Simulation summary

Formula & Space group & Method & Result \\
\hline
L12 Fe3Ni & - & PBEsol & cell volume V (4 atoms) 42.18 Å³ \\
Cu3N & Pm-3m & PBEsol & cell volume V 54.26 Å³; number of formula units Z 1 \\
trigonal scandium oxysulfide & P-3m1 & vdW-DF-cx & cell volume V (Z = 1) 66.90 Å³; volume per atom 13.38 Å³ \\
orthorhombic lead titanate & Amm2 & r²SCAN+rVV10 & cell volume V (Z = 2) 124.0 Å³ \\